DFT results

We ran DFT (PBEsol) on α-quartz silicon dioxide (P3_121) and found that its unit cell volume (Z = 3) is 116.1 Å³ and its volume per atom is 12.90 Å³.

We ran r2SCAN meta-GGA on Eu(NH2)2 (I4_1/amd) and found that its unit cell volume (Z = 4) is 318.9 Å³.

When Sb2SiS6 (Fdd2) is calculated with r2SCAN+rVV10, the unit cell volume (72 atoms) is 1914 Å³.

When orthorhombic LaBa2Cu3O7 is calculated with MACE-MPA-0 (machine-learned potential), the unit cell volume is 185.4 Å³, the number of formula units Z is 1 and the volume per atom is 14.26 Å³.

When ScLu2AlO6 (R3) is calculated with SevenNet-0 (machine-learned potential), the unit cell volume (hexagonal axes) is 350.8 Å³ and the number of formula units Z is 3.

We ran PET-MAD-S 1.6+D3(BJ) (machine-learned potential) on W3MoS6Se2 (Imm2) and found that its unit cell volume is 447.1 Å³ and its number of formula units Z is 2.

When Ca2Ag2BiSb (Pmc2_1) is calculated with SevenNet-l3i5 (machine-learned potential), the unit cell volume (12 atoms) is 315.7 Å³ and the volume per atom is 26.31 Å³.

We ran Stillinger-Weber (force field) on Cd2STe (Cm) and found that its unit cell volume is 465.8 Å³ and its number of formula units Z is 4.

We ran PET-OMAD-S (machine-learned potential) on Hf2Zr2NbN5 (Imm2) and found that its unit cell volume is 227.4 Å³ and its number of atoms in the cell is 20.

When CuO (P42/mmc) is calculated with DFT (PBEsol), the unit cell volume (Z = 2) is 42.83 Å³.

We ran HSE06+D3 on portlandite hydrated lime and found that its unit cell volume is 52.05 Å³, its number of formula units Z is 1 and its volume per atom is 10.41 Å³.

When PbAl2Si2O8 (P-3) is calculated with DFT-LDA, the unit cell volume is 174.8 Å³ and the number of atoms in the cell is 13.

We ran PET-OMAD-S (machine-learned potential) on Hf2InAl (P4/mmm) and found that its unit cell volume is 78.61 Å³, its number of formula units Z is 1 and its volume per atom is 19.65 Å³.

We ran r2SCAN meta-GGA on beta-uranyl sulfate and found that its unit cell volume (Z = 4) is 497.0 Å³.

We ran r2SCAN meta-GGA on Pt2HgPo3 (P-3m1) and found that its unit cell volume is 328.0 Å³ and its number of formula units Z is 2.

We ran r2SCAN meta-GGA on aluminium sulphide (Al2S3) (I4_1md) and found that its unit cell volume is 478.7 Å³ and its number of atoms in the cell is 20.

We ran HISS on Pt3S8 (R-3) and found that its unit cell volume (hexagonal axes, Z = 3) is 590.9 Å³.

We ran r2SCAN meta-GGA on CaPt5 (P6/mmm) and found that its unit cell volume is 108.8 Å³, its number of formula units Z is 1 and its volume per atom is 18.14 Å³.

When Ge3Si5 (P-43m) is calculated with r2SCAN meta-GGA, the unit cell volume is 168.0 Å³ and the number of formula units Z is 1.

When Ni3In (P63/mmc) is calculated with MACE-MPA-0 (machine-learned potential), the unit cell volume is 104.3 Å³ and the number of atoms in the cell is 8.

When Ti2CH2 (P-3m1) is calculated with optB86b-vdW, the unit cell volume is 41.30 Å³ and the number of atoms in the cell is 5.

When Cu2MgGeSe4 (I-42m) is calculated with DFT-LDA, the unit cell volume (Z = 2) is 353.0 Å³.

We ran r2SCAN meta-GGA on ZrNiRhCu (Pmmm) and found that its unit cell volume (Z = 1) is 56.04 Å³.

When TiRuAs (P-62m) is calculated with MS-PBEl, the unit cell volume (Z = 3) is 133.9 Å³.

When MoCrB8 (C2/m) is calculated with DFT (PBEsol), the unit cell volume (20 atoms) is 157.1 Å³ and the volume per atom is 7.855 Å³.

When Cd5Hg3SSeTe6 (P1) is calculated with DFT (PBE), the unit cell volume (16 atoms) is 550.0 Å³.

We ran Tersoff (force field) on β-beryllia and found that its unit cell volume is 63.47 Å³, its number of atoms in the cell is 8 and its volume per atom is 7.934 Å³.

When Sn2PbSeTe2 (P3m1) is calculated with DFT (PBE), the unit cell volume is 192.5 Å³ and the number of formula units Z is 1.

We ran r2SCAN+rVV10 on Hg3BeTe2Cl4 (P6_3mc) and found that its unit cell volume is 602.4 Å³ and its number of formula units Z is 2.

When La2MgIn9 (P-3m1) is calculated with DFT (PBE), the unit cell volume (12 atoms) is 324.4 Å³ and the volume per atom is 27.03 Å³.

When MgZrAs2 (I4_1/amd) is calculated with r2SCAN meta-GGA, the unit cell volume (16 atoms) is 333.0 Å³ and the volume per atom is 20.81 Å³.

We ran DFT-LDA on Pd3In (Pm-3m) and found that its unit cell volume (Z = 1) is 61.06 Å³.